At the rev-vdW-DF2 level, chalcopyrite AgFeSe2 shows a unit-cell volume of 376.2 Å³ and a number of formula units Z of 4.

At the SevenNet-l3i5 (machine-learned potential) level, NaAgNb2O6 in R3, #146 shows a conventional cell volume (hexagonal axes) of 381.9 Å³ and a number of atoms in the cell of 30.

According to DFT (PBEsol), GaAlAsSb in Pmm2, #25 has a volume of the conventional unit cell of 103.2 Å³, a number of formula units Z of 1 and a volume per atom of 25.79 Å³.

At the r2SCAN+SOC level, Nb2CuSi2 in Immm, #71 shows a cell volume (10 atoms) of 145.0 Å³.

At the DFT (r2SCAN) level, V2CuSi2 in Immm shows a volume of the unit cell of 129.8 Å³ and a number of atoms in the cell of 10.

At the DFT (r2SCAN) level, Cu2SiSeS3 in P1, #1 shows a cell volume of 136.6 Å³ and a number of atoms in the cell of 7.

At the DFT (PBEsol) level, Ca2SSe in R-3m, #166 shows a cell volume V (hexagonal axes) of 285.1 Å³ and a number of formula units Z of 3.

According to DFT (PBEsol), Ti4W5 in I4/mmm, #139 has a unit cell volume of 284.2 Å³ and a number of formula units Z of 2.